Bi3AsTe6 (R3m) by r2SCAN + spin-orbit coupling (remark: The undoped crystal's own electrons and holes change the coefficient by 10 μV/K or more up to 10¹⁹ per cm³ at 300 K, up to 10²⁰ at 600 K and up to 10²⁰ at 900 K, and the second set's often at heavier doping and lower temperature too. Those values, of which some even have their sign reversed, hang on the gap, and on giving electrons and holes the same relaxation time. r2SCAN usually makes a gap too narrow. HSE06 gives these bands a gap of 0.07 eV) => undoped conductivity over relaxation time (300 K) 0.71 ×10¹⁸ per Ω m s, undoped conductivity over relaxation time (600 K) 2.9 ×10¹⁸ per Ω m s, undoped conductivity over relaxation time (900 K) 5.9 ×10¹⁸ per Ω m s
SrMnF6 (R-3m), S(F), 1 in 24 by DFT (PBEsol) (remark: doubtful: the cell isn't fully relaxed) => calculated widest gap near the Fermi level 0.913 eV, calculated gap between filled and empty levels 0.913 eV